Calculated properties

- rhombohedral AgRhS$_2$ [R$\bar{3}$m]: GGA-PBEsol average electron effective mass 0.28 m₀